We ran r2SCAN meta-GGA on LuLiO2 (space group I4_1/amd) and found that its unit cell volume is 380.8 Å³ and its number of formula units Z is 8. We ran optB88-vdW on SbTeSe4 (space group P2/m) and found that its unit cell volume is 165.6 Å³ and its number of atoms in the cell is 6. We ran r2SCAN meta-GGA on Li2PbMgSn2O8 (space group P43212) and found that its unit cell volume (56 atoms) is 688.2 Å³. We ran r2SCAN meta-GGA on antimony pentoxide (space group Cmcm) and found that its unit cell volume (Z = 4) is 384.2 Å³. When Sn3NiSr (space group I4mm) is calculated with PET-OMat-S (machine-learned potential), the unit cell volume is 251.1 Å³ and the number of formula units Z is 2. When KNa4Cl5 (space group R-3m) is calculated with r2SCAN+rVV10, the unit cell volume (hexagonal axes) is 1389 Å³ and the number of formula units Z is 6. We ran SevenNet-l3i5 (machine-learned potential) on zinc germanium arsenide (space group P-4m2) and found that its unit cell volume (4 atoms) is 94.42 Å³ and its volume per atom is 23.60 Å³. We ran DFT (PBEsol) on Zn2SnCd2Te5 (space group Imm2) and found that its unit cell volume is 666.2 Å³ and its number of atoms in the cell is 20. When diamond cubic silicon is calculated with DFT-LDA, the unit cell volume (8 atoms) is 158.6 Å³. When CdP2H6Br2 (space group C2/m) is calculated with r2SCAN+rVV10, the unit cell volume (Z = 2) is 370.9 Å³ and the volume per atom is 16.86 Å³. When Bi2Zn3 (space group P-3m1) is calculated with DFT-LDA, the unit cell volume is 112.0 Å³ and the number of formula units Z is 1. We ran DFT-LDA on CrRu3Al2 (space group Cmmm) (remark: doubtful) and found that its unit cell volume (12 atoms) is 151.7 Å³. We ran r2SCAN meta-GGA on PbBi2RuO6 (space group Pmm2) and found that its unit cell volume is 164.4 Å³ and its number of formula units Z is 1. When Ge3N2 (space group R3m) is calculated with PET-MAD-S 1.6 (machine-learned potential), the unit cell volume (hexagonal axes) is 209.9 Å³ and the number of formula units Z is 3. We ran PBEsol+D3(BJ) on antifluorite magnesium germanide and found that its unit cell volume (12 atoms) is 248.2 Å³ and its volume per atom is 20.68 Å³. When MoTiCN (space group P3m1) is calculated with DFT (PBEsol), the unit cell volume is 80.18 Å³ and the number of atoms in the cell is 8. We ran DFT (PBE) on TiCr2Ga6 (space group C222) and found that its unit cell volume is 287.0 Å³, its number of atoms in the cell is 18 and its volume per atom is 15.94 Å³. We ran MACE-MPA-0 (machine-learned potential) on NbCuO3 (space group Cmcm) and found that its unit cell volume is 463.3 Å³ and its number of formula units Z is 8. When Si2H6Zn (space group P2_1/c) is calculated with r2SCAN+D3(BJ), the unit cell volume is 227.7 Å³ and the number of atoms in the cell is 18. We ran r2SCAN meta-GGA on cobalt aluminate spinel and found that its unit cell volume (Z = 8) is 530.3 Å³ and its volume per atom is 9.470 Å³. We ran r2SCAN meta-GGA on Ba4In2O (space group I41/amd) and found that its unit cell volume (28 atoms) is 935.8 Å³ and its volume per atom is 33.42 Å³. We ran r2SCAN meta-GGA on Sn8Nb3Ta (space group P422) and found that its unit cell volume is 269.1 Å³ and its number of formula units Z is 1. When AgYSi (space group P-62m) is calculated with DFT (PBEsol), the unit cell volume is 173.6 Å³ and the number of atoms in the cell is 9. We ran r2SCAN meta-GGA on AgFeSrP (space group P4/nmm) and found that its unit cell volume is 167.0 Å³, its number of atoms in the cell is 8 and its volume per atom is 20.87 Å³. We ran r2SCAN+rVV10 on CsRb4Cl5 (space group C2/m) and found that its unit cell volume (40 atoms) is 1603 Å³. We ran HSE06 hybrid DFT on Ta3AuBi12O28 (space group P1) and found that its unit cell volume is 666.2 Å³ and its number of atoms in the cell is 44. When ZnGa2SnO6 (space group P-6m2) is calculated with rev-vdW-DF2, the unit cell volume (Z = 1) is 117.9 Å³. When GaIn4As4Sb (space group R3m) is calculated with r2SCAN+D3(BJ), the unit cell volume (hexagonal axes) is 846.9 Å³ and the number of atoms in the cell is 30. When SnInV6 (space group Amm2) is calculated with r2SCAN meta-GGA, the unit cell volume is 250.9 Å³ and the number of atoms in the cell is 16. When Ge2Bi2STe4 (space group R3m) is calculated with rev-vdW-DF2, the unit cell volume (hexagonal axes, 27 atoms) is 813.3 Å³. We ran r2SCANh on AcLa3N2Te3 (space group Cm) and found that its unit cell volume (Z = 2) is 519.3 Å³. We ran DFT (PBE) on Sn4SrCs2 (space group Cmcm) and found that its unit cell volume is 1410 Å³, its number of formula units Z is 4 and its volume per atom is 50.34 Å³.